Q: What does r²SCAN+U give for SrBiMn2O6 (I4mm)?
A: The slope of ln(magnetic moment) vs. ln(volume) is 0.46 and the bulk modulus −V(∂P/∂V) is 147 GPa.

Task: estimate the r²SCAN+U result for Y4Ni3FeO12 (P-1).
Answer: slope of ln(magnetic moment) vs. ln(volume) 0.42 and bulk modulus −V(∂P/∂V) 182 GPa

Q: What does r2SCAN meta-GGA give for HfCo3Al2 (P-3m1)?
A: The slope of ln(magnetic moment) vs. ln(volume) is 2.37 and the bulk modulus −V(∂P/∂V) is 163 GPa.

Q: What does r2SCAN meta-GGA give for Heusler Rh2MnSn?
A: The slope of ln(magnetic moment) vs. ln(volume) is 0.24 and the bulk modulus −V(∂P/∂V) is 186 GPa.

Task: estimate the r²SCAN+U result for CuMg5Ni2O8 (P4/mmm).
Answer: slope of ln(magnetic moment) vs. ln(volume) 0.12 and bulk modulus −V(∂P/∂V) 182 GPa

Task: estimate the r2SCAN meta-GGA result for Nb2V2GeSi (P4mm).
Answer: slope of ln(magnetic moment) vs. ln(volume) 12.3 and bulk modulus −V(∂P/∂V) 190 GPa

Task: estimate the r2SCAN meta-GGA result for GaMo4Te4Se4 (F-43m).
Answer: slope of ln(magnetic moment) vs. ln(volume) 0.60 and bulk modulus −V(∂P/∂V) 65.1 GPa

Task: estimate the r2SCAN meta-GGA result for Ta4Nb4V (I4/mmm).
Answer: slope of ln(magnetic moment) vs. ln(volume) 3.41 and bulk modulus −V(∂P/∂V) 179 GPa

Task: estimate the r2SCAN meta-GGA result for Ta2CrRu5B2 (P4/mbm).
Answer: slope of ln(magnetic moment) vs. ln(volume) 2.67 and bulk modulus −V(∂P/∂V) 285 GPa

Task: estimate the r2SCAN meta-GGA result for LaCoRhGe2 (I-4m2).
Answer: slope of ln(magnetic moment) vs. ln(volume) 1.70 and bulk modulus −V(∂P/∂V) 111 GPa

Task: estimate the r2SCAN meta-GGA result for CoNi3 (Imm2).
Answer: slope of ln(magnetic moment) vs. ln(volume) 0.59

Q: What does r²SCAN+rVV10 give for AlTa4Te4Se4 (F-43m)?
A: The slope of ln(magnetic moment) vs. ln(volume) is 2.77 and the bulk modulus −V(∂P/∂V) is 66.7 GPa.